First-principles data

TiFeSbO6 in P4_2nm; r2SCAN+U shifted to the HSE06 gap; photon energy hν at the 1 per micron onset of direct absorption: 3.71 eV; calculated absorption onset relative to the band gap: 0.56 eV; photon energy hν at the 10 per micron onset of direct absorption: 4.10 eV; direct optical absorption coefficient α at λ = 589 nm: 0.00 per μm; ideal solar cell efficiency for a 0.5 μm thick absorber with direct absorption only: 0.6 %
amorphous Hf91Si9 oxynitride with 22% N; r2SCAN+rVV10 (remark: a learned potential made the glass); minimum thermal conductivity κ_min at room temperature from the Cahill model: 0.90 W/m·K; Cahill-Pohl lower limit to the thermal conductivity at high T: 1.0 W/m·K; P-wave velocity VP: 4.72 km s⁻¹; transverse sound velocity: 2.48 km s⁻¹
La6As2P3S in C2/m; r2SCAN+rVV10; La–P nearest-neighbor distance: 2.99 angstrom; La–As nearest-neighbor distance: 3.03 angstrom; La–S nearest-neighbor distance: 3.05 angstrom
ceria (CeO2) in Fm-3m, K substituting for Ce, 1 in 8; DFT (PBEsol); energy of substitution: 12.27 eV
Sr6GeO8 in Fm-3m; r2SCAN meta-GGA; ΔEf: -2.73 eV per atom
La2InGaO6 in P21/c; r2SCAN shifted to the HSE06 gap; photon energy hν at the 1 per micron onset of direct absorption: 5.11 eV; calculated absorption onset relative to the band gap: 0.22 eV; photon energy hν at the 10 per micron onset of direct absorption: 5.56 eV; direct optical absorption coefficient α at λ = 589 nm: 0.00 per μm; ideal solar cell efficiency for a 0.5 μm thick absorber with direct absorption only: 0.0 %
KSi2P3 in C2/c, O substitutional on P (OP), site 8f at 0.17 0.06 0.94, in the growth that favours it most; r2SCAN with HSE06 band edges; formation energy with the Fermi level at midgap: 1.19 eV
CdLi4Ge2S7 in Cc; r2SCAN meta-GGA; electron effective mass m* along a direction tilted 19° from the reciprocal axis a*: 0.62 m_e; electron effective mass along [010]: 0.75 m_e; electron m* at 19° relative to the c axis: 0.94 m_e
Mn4Fe in I4/m; r2SCAN meta-GGA; theoretical density: 7.05 g/cm^3; formation energy ΔEcp relative to the most competing phases: 25 meV/atom; E_coh: 3.49 eV per atom; N(EF): 0.54 per eV per atom
MoTa2SiC4 in P3m1; MACE-MPA-0 (machine-learned potential); lowest optical phonon frequency at Γ (imaginary shown as negative): 43.98 1/cm
CsBrO4 in I4_1/amd; r2SCAN meta-GGA; average net Bader charge per Cs atom: 0.94 e; average net Bader charge per Br atom: 2.81 e; average net Bader charge per O atom: -0.94 e
SrCoZn2Ga in P4/mmm; r2SCAN meta-GGA; free-carrier plasma frequency: 2.28 eV; r.m.s. Fermi speed: 3.46 ×10⁵ m/s; figure of merit ρ0λ: 41.7 ×10⁻¹⁶ Ω m²; minimum plasma frequency: 2.20 eV; ħω_p (max): 2.42 eV; ρ × λ (best axis): 36.8 ×10⁻¹⁶ Ω m²
R-3m Bi2Te3(0001) on P63/mmc WS2(0001); r2SCAN+rVV10; work of separation (WoS): 0.275 J m⁻²; shortest nearest-neighbour distance across the interface: 3.49 angstrom; interface dipole: -0.0842 eV
CoNiPt in I4mm; r2SCAN meta-GGA; bare intraband plasma frequency ħω_p: 6.68 eV; smallest principal Drude plasma energy ħω_p: 5.62 eV; plasmonic quality factor −ε1/ε2 at 633 nm: 0.35; total solar absorptance of an opaque surface: 28 %; VLT (10 nm film): 16 %; width of the hyperbolic region: 0.00 eV
LuNi4Cd in F-43m; r2SCAN meta-GGA; ε1 at 633 nm: -12; ε2 at 633 nm: 17
2H-MoSe2, missing Mo atom (VMo), in the growth that favours it most; r2SCAN+rVV10 with HSE06 band edges; formation energy with the Fermi level at midgap: 3.57 eV
ZrNiPdAl in P-3m1; r2SCAN meta-GGA; lightness (L*): 72; a* coordinate in CIELAB color space: -3; yellowness (b*): -3; C*ab: 4
Sc2Pd2Ag in C2/c; r2SCAN meta-GGA; g(EF): 0.57 per eV per atom
CaGeO3 in C2/c, at 300 K; r2SCAN meta-GGA; frequency ω at which the normalized cumulative κL reaches 50%: 70 1/cm; frequency ω at which the normalized cumulative κL reaches 90%: 237 1/cm
amorphous B51Al21Si16Ca12 oxide; r2SCAN with HSE06's shift (remark: a learned potential made the glass); calculated Eg (Tauc): 7.113 eV; refractive index n at λ = 633 nm: 1.535
Ga3Ti12Sb in Pmmm; r2SCAN meta-GGA; DOS(EF) (with SOC): 0.97 per eV per atom
Sc4Te4Se (110) surface in C2/m, 11.3 Å film; SG4; electronic density of states near the Fermi level (within about 0.2 eV): 0.564 states/eV per atom
ordered BaTe0.25Se0.5S0.25 in Imma; r2SCAN+rVV10; elastic stiffness constant C11: 67.9 GPa; elastic stiffness constant C12: 37.0 GPa; elastic stiffness constant C13: 13.0 GPa; elastic stiffness constant C22: 67.9 GPa; elastic stiffness constant C23: 12.8 GPa; elastic stiffness constant C33: 92.2 GPa
SnBaS3 (110) surface in Pnma; r2SCAN meta-GGA; surface formation energy: 0.42 J m⁻²